r2SCAN+U run on CaNiCrO9P2 in Pnma finished: distance to the convex hull = 6 meV per atom, calculated density = 3.57 g/cm³
r2SCAN+rVV10 run on C16H12BrNO in P-1 finished: distance to the convex hull = 201 meV per atom, cohesive energy (E_coh) = 5.26 eV/atom, calculated density = 1.69 g/cm³